Calculated properties

Crystal & Symmetry & Method & Result \\
\hline
KSrAsO$_{4}$·8H$_{2}$O & I4$_{1}$md & r2SCAN meta-GGA & number of electrons in occupied 3p states per K atom 6.0; occupied K 3p band center relative to the valence band maximum -10.25 eV; number of electrons in occupied 1s states per H atom 0.4; occupied H 1s band center relative to the valence band maximum -6.13 eV; number of electrons in occupied 4s states per As atom 0.5; occupied As 4s band center relative to the valence band maximum -7.53 eV \\
YbPtSn intermetallic & P$\bar{6}$2m & r2SCAN meta-GGA & number of electrons in occupied 5d states per Yb atom 1.9; mean energy of the filled ytterbium 5d states measured from the Fermi level -3.66 eV; number of electrons in occupied 4f states per Yb atom 13.7; mean energy of the filled ytterbium 4f states measured from the Fermi level -0.33 eV; number of electrons in occupied 5d states per Pt atom 9.0; mean energy of the filled platinum 5d states measured from the Fermi level -3.54 eV \\